Computed values

| Crystal | Symmetry | Method | Remark | Magnetic moment per formula unit [μB] |
|---|---|---|---|---|
| Ni2CoFeB2 | No. 42 | DFT-PBE | - | 3.26 |
| hafnium oxysulfide | No. 198 | DFT-r2SCAN | - | 0.00 |
| Mo2ThBaRa4O12 | No. 2 | DFT-HSE06 | - | 0.00 |
| Pd9CoFe2 | No. 123 | r2SCAN-L | - | 11.60 |
| GaCrMoTe4 | P3 | r2SCAN+rVV10 | the magnetic order is undecided | 3.99 |
| Rh12InSb10Se13 | No. 143 | r2SCAN+rVV10 | - | 0.00 |
| NaLuW | No. 119 | DFT-r2SCAN | - | 0.00 |
| manganese(II) metaphosphate | No. 15 | r2SCAN+U | - | 0.00 |
| BiAsSe3 | C2/m | r2SCAN+D4 | - | 0.00 |
| In2Cd2Ba | No. 139 | DFT-r2SCAN | - | 0.00 |
| Cd3Mg2Se5 | No. 119 | r2SCAN+rVV10 | - | 0.00 |
| CuKBr4 | No. 14 | r2SCAN+rVV10 | - | 0.00 |
| KZr2Se4 | Cmcm | r2SCAN+rVV10 | the magnetic order is undecided | 0.53 |
| Cs3NiO2(O2)2 | P-1 | r2SCAN+U | the magnetic order is undecided | 0.5 |
| Fe3KRb2O6 | No. 2 | PBE+U | another spin order may be lower | 5.00 |
| ThCeAsP | No. 109 | DFT-r2SCAN | the magnetic order is undecided | 0.51 |
| Co3Al2NiPt4 | No. 38 | r2SCAN+rVV10 | another spin order may be lower | 6.63 |
| MnK2Cl2F4 | No. 139 | DFT-r2SCAN | - | 3.00 |
| VBeB4 | Pmma | DFT-r2SCAN | - | 0.00 |
| ZnHfTa2O8 | C2/c | DFT-HSE06 | - | 0.00 |
| Cu4EuCeSi4 | No. 123 | DFT-r2SCAN | - | 6.02 |
| V3Zr2ScN3 | No. 123 | DFT-r2SCAN | - | 0.27 |
| Zr3Zn3Ga | Imm2 | DFT-r2SCAN | - | 0.00 |
| Zr2Te3F2 | No. 4 | r2SCAN+rVV10 | - | 0.00 |
| (NH4)4(CO3)(HCO3)2·H2O | Fmm2 | r2SCAN+rVV10 | - | 0.00 |
| RuLiRb2F6 | No. 225 | DFT-r2SCAN | - | 0.00 |
| Co6MoNb | No. 187 | DFT-PBE | doubtful | 2.12 |
| MgNaAs | No. 129 | DFT-r2SCAN | - | 0.00 |
| Cd4ZnGe2Te7 | P3m1 | DFT-r2SCAN | - | 0.00 |
| GaBiO3 | No. 221 | DFT-r2SCAN | - | 0.00 |
| Hg4TeSeS2 | No. 121 | r2SCAN+rVV10 | - | 0.00 |
| CaMg2Zr3N6 | Fddd | DFT-r2SCAN | - | 0.00 |